Simulation summary

Calculations on VRhPt (Amm2) with r2SCAN meta-GGA yield an energy above the convex hull of 37 meV/atom, an energy of cohesion of 5.77 eV per atom, a total DOS at the Fermi energy of 0.78 per eV per atom, a bare linear specific-heat coefficient γb of 5.49 mJ/(mol K²), a D_calc of 13.76 g cm⁻³ and a formation energy per atom including spin-orbit coupling of -0.502 eV per atom.

With PBEsol+DMFT, we obtain for ordered Fe2As0.5P0.5 (Imma) (remark: not the ground state) an electronic heat capacity coefficient of 65.52 mJ/(mol K²).